Simulation summary

When CsOSc$_{2}$Te$_{2}$ (#123) is calculated with PBEsol, the density is 5.15 g/cm³, the energy above competing phases is -4 meV/atom and the states at Fermi level is 0.42 per eV per atom.

We ran r²SCAN on the V-Fe-Au compound VFeAu (#107) and found that its resistivity times mean free path along worst axis is 22.4 ×10⁻¹⁶ Ω m² and its spin polarisation of current is 36 %.

When NiV2O6 (C2/m) is calculated with r2SCAN+U shifted to the HSE06 gap, the refractive index at 589 nm (nearly perpendicular to the ab plane) is 2.33, the refractive index at 589 nm (along b) is 2.39 and the refractive index at 589 nm (at 4° from a) is 2.63.

When Sr$_{2}$RhPt$_{3}$As$_{4}$ (strontium rhodium platinum arsenide) (#115) is calculated with r²SCAN, the unscreened plasma energy of free electrons is 4.00 eV, the least unscreened plasma energy over polarisations is 2.29 eV, the lowest plasmon is 15.28 eV, the plasmonic quality −ε1/ε2 at 633 nm is 0.40, the sunlight absorbed by an opaque piece is 45 % and the daylight through a 10 nm film is 40 %.

When zinc substituting for magnesium in magnesium cyanamide (MgCN$_{2}$) (#194) (at the chemical potential limit most favorable to the defect) is calculated with r2SCAN with HSE06 band edges, the formation energy with Fermi level at valence band top (charge 0) is 1.75 eV, the formation energy with Fermi level at valence band top (charge -1) is 6.42 eV and the formation energy with Fermi level at valence band top (charge -2) is 11.39 eV.

When copper(I) selenide (Cu$_{2}$Se) (#12) is calculated with r2SCAN+rVV10, the unscreened plasma energy of free electrons is 2.27 eV, the least unscreened plasma energy over polarisations is 1.53 eV, the lowest plasmon is 16.76 eV, the sunlight absorbed by an opaque piece is 61 %, the daylight through a 10 nm film is 36 % and the width of hyperbolic range is 0.10 eV.

We ran r2SCAN+rVV10 on a film of Ni$_{3}$Se$_{2}$(10$\bar{1}$1) on Zn$_{2}$SnO$_{4}$(001) [spinel (100)] (remark: this method failed a lab check: work of separation) and found that its work of separation is 1.02 J/m².

We ran r²SCAN on CoAl$_{2}$S$_{4}$ (cobalt aluminum sulfide) (#227) and found that its largest spin moment within a sphere is 2.35 μB.

When a random solid solution of Y$_{5}$Ge$_{0.75}$Sn$_{2.25}$ (#193) is calculated with r²SCAN, the mixing energy is 10.7 meV/atom, the interaction parameter is 0.153 eV per shared site, the net spin moment is 0.05 μB/atom, the density is 5.72 g/cm³ and the volume above Vegard's law is 0.1 %.

We ran r²SCAN on the (100) surface of Ba$_{2}$Cu$_{2}$O$_{3}$ (barium copper oxide) (#12) (O termination above Ba) and found that its surface energy is 0.55 J/m².

When Cl$_{11}$N$_{3}$P$_{4}$ (#146) is calculated with HSE06, the calculated band gap is 4.28 eV.

When a film of SrTiO$_{3}$(110) on Bi$_{2}$In$_{4}$S$_{9}$(001) is calculated with r2SCAN+rVV10 with HSE06 band edges, the valence offset (film less substrate) is -1.36 eV and the conduction offset (film less substrate) is -0.327 eV.

We ran r2SCAN+rVV10 on orthorhombic AgCl$_{2}$Cs and found that its rms displacement at 298 K (Cl, a) is 0.164 Å, its rms displacement at 298 K (Cl, b) is 0.164 Å and its rms displacement at 298 K (Cl, c) is 0.154 Å.

When Sr2NiPd3As4 (P-4m2) is calculated with r²SCAN, the quadrupole coupling size (Ni) is 3.31 MHz and the highest NQR line (Ni) is 1.66 MHz.

When Br$_{6}$Se$_{8}$Ta$_{3}$ (#2) is calculated with r2SCAN+rVV10, the electrons per atom (filled shells, Ta 5d) is 3.7, the electrons per atom (filled shells, Se 4p) is 4.1, the band centre from the Fermi level (filled shells, Se 4p) is -3.74 eV, the electrons per atom (filled shells, Br 4p) is 5.3 and the band centre from the Fermi level (filled shells, Br 4p) is -3.06 eV.

We ran r2SCAN+U and HSE06 on SrZnMnF$_{6}$ (strontium zinc manganese fluoride) (#149) and found that its static permittivity is 7.5.